## MgGeP2 [I-42d]
WC results
cell volume V: 352.4 Å³
number of atoms in the cell: 16

## TaNbP$_{4}$ [P1, no. 1]
GAM results
remark: doubtful: it relaxed to a cell whose proportions differ from the given one's by over 8%
cell volume V: 88.89 Å³
number of atoms in the cell: 6

## CaMgAl4 [F-43m]
r2SCAN results
cell volume V: 478.1 Å³
number of atoms in the cell: 24

## InAlNSb [P3m1, no. 156]
r2SCAN+SOC results
cell volume V: 86.25 Å³
number of formula units Z: 1

## CaSc$_{3}$O$_{3}$N [Pm$\bar{3}$m, no. 221]
r2SCAN results
cell volume V (8 atoms): 92.88 Å³

## FePd$_{3}$Pt [Cm, no. 8]
MACE-MPA-0 (machine-learned potential) results
cell volume V (10 atoms): 149.2 Å³
volume per atom: 14.92 Å³

## MoNi$_{5}$ [Cmmm, no. 65]
HSE06 results
cell volume V (Z = 2): 133.8 Å³

## HfTiSi$_{2}$ [Pmn2$_{1}$, no. 31]
PBE results
cell volume V (8 atoms): 128.4 Å³

## Mn3B [Pnma]
r2SCAN results
cell volume V: 188.3 Å³
number of atoms in the cell: 16

## RuIr7 [Fm-3m]
HSE06 results
cell volume V (32 atoms): 444.6 Å³

## double perovskite Cs$_{2}$NaYF$_{6}$
PET-OMAD-S (machine-learned potential) results
cell volume V (40 atoms): 731.7 Å³
volume per atom: 18.29 Å³

## Fr$_{2}$NaScAt$_{6}$ [Fm$\bar{3}$m, no. 225]
r2SCAN+rVV10 results
cell volume V (40 atoms): 1835 Å³
volume per atom: 45.87 Å³